Computed values

crystal; symmetry; method; result
CaNiNpO6; C2/c; r2SCAN+U; "volume of the unit cell 474.1 Å³; number of formula units Z 4"
K3AgAu2As2; C2/m; r²SCAN; "unit cell volume 442.1 Å³; number of atoms in the cell 16"
AuCu2InSn8; I4/mmm; GGA-PBEsol; "unit cell volume 587.5 Å³; number of atoms in the cell 24"
ordered GaSb0.25P0.75; P-43m; PET-OMat-S (machine-learned potential); unit cell volume (8 atoms) 184.0 Å³
K2N4TiW; I-4; PBEsol0+SOC; "volume of the conventional unit cell 270.6 Å³; number of atoms in the cell 16; volume per atom 16.91 Å³"
ordered TlGeCl1.5Br1.5; P-4m2; LDA; unit-cell volume (10 atoms) 279.4 Å³
Ba2Sc2O5; P4/mmm; r2SCAN+D3(BJ); conventional cell volume (Z = 1) 139.7 Å³
germanium; -; WC; "volume of the unit cell 184.2 Å³; number of atoms in the cell 8; volume per atom 23.03 Å³"
Hf2O8TiZr; Pm; GGA-PBEsol; "cell volume V 235.0 Å³; number of formula units Z 1"
cuprite copper(I) oxide; -; GGA-PBEsol; volume of the conventional unit cell (6 atoms) 75.40 Å³
InSnTi4; P-6m2; vdW-DF3-opt1; "volume of the unit cell 107.3 Å³; number of atoms in the cell 6"
Ni7Cu5; Pmm2; MACE-MPA-0 (machine-learned potential); "unit cell volume 136.0 Å³; number of atoms in the cell 12"